DFT results

monoclinic Sr$_{3}$Hf$_{2}$VO$_{9}$ (space group C2/m, #12) by r2SCAN+U => principal EFG component V$_{zz}$ at the Hf site 8.09 ×10²¹ V/m², EFG asymmetry parameter η at the Hf site 0.22, size of the Hf NMR quadrupolar coupling C$_{Q}$ 660 MHz, highest ν$_{NQR}$(Hf) 141 MHz, principal EFG component V$_{zz}$ at the V site 3.53 ×10²¹ V/m², EFG asymmetry parameter η at the V site 0.00
rhombohedral Sr$_{3}$Rh$_{7}$P$_{2}$ (space group R-3m, #166) by r2SCAN meta-GGA => principal EFG component V$_{zz}$ at the P site -1.96 ×10²¹ V/m², EFG asymmetry parameter η at the P site 0.00
tetragonal SrAg$_{2}$Ge$_{2}$ (space group I4/mmm, #139) by r2SCAN meta-GGA => principal EFG component V$_{zz}$ at the Sr site 1.62 ×10²¹ V/m², EFG asymmetry parameter η at the Sr site 0.00, size of the Sr NMR quadrupolar coupling C$_{Q}$ 11.9 MHz, highest ν$_{NQR}$(Sr) 1.99 MHz, principal EFG component V$_{zz}$ at the Ag site -0.68 ×10²¹ V/m², EFG asymmetry parameter η at the Ag site 0.00
tetragonal Y$_{4}$PS$_{3}$ (space group I4/mmm, #139) by r2SCAN meta-GGA => principal EFG component V$_{zz}$ at the P site -1.03 ×10²¹ V/m², EFG asymmetry parameter η at the P site 0.00
CdIn2Te4 (space group I-42m) by r2SCAN+rVV10 => principal EFG component V$_{zz}$ at the Te site -25.9 ×10²¹ V/m², EFG asymmetry parameter η at the Te site 0.50
Ba2MgBiSb (space group Cmc21) by r2SCAN+rVV10 => principal EFG component V$_{zz}$ at the Mg site -0.63 ×10²¹ V/m², EFG asymmetry parameter η at the Mg site 0.84, size of the Mg NMR quadrupolar coupling C$_{Q}$ 3.03 MHz, highest ν$_{NQR}$(Mg) 0.823 MHz, principal EFG component V$_{zz}$ at the Bi site -22.8 ×10²¹ V/m², EFG asymmetry parameter η at the Bi site 0.26
monoclinic Sc$_{6}$ON$_{2}$ (space group C2/m, #12) by r2SCAN meta-GGA => principal EFG component V$_{zz}$ at the O site -0.42 ×10²¹ V/m², EFG asymmetry parameter η at the O site 0.86, size of the O NMR quadrupolar coupling C$_{Q}$ 0.257 MHz, highest ν$_{NQR}$(O) 0.069 MHz, principal EFG component V$_{zz}$ at the N site 0.54 ×10²¹ V/m², EFG asymmetry parameter η at the N site 0.46
ScAuAl (space group Pnma) by r2SCAN meta-GGA => principal EFG component V$_{zz}$ at the Sc site 1.08 ×10²¹ V/m², EFG asymmetry parameter η at the Sc site 0.95, size of the Sc NMR quadrupolar coupling C$_{Q}$ 5.75 MHz, highest ν$_{NQR}$(Sc) 1.11 MHz, principal EFG component V$_{zz}$ at the Al site 2.13 ×10²¹ V/m², EFG asymmetry parameter η at the Al site 0.09